DFT results

## RuO<sub>2</sub> (100) [P4<sub>2</sub>/mnm] on a CuInTe<sub>2</sub> (110) [I-42d] substrate
r²SCAN+rVV10 with HSE06 band edges results
remark: this method failed a lab check: a barrier's change between two metals on one substrate
n-type barrier height: 0.64 eV
p-type barrier height: 0.20 eV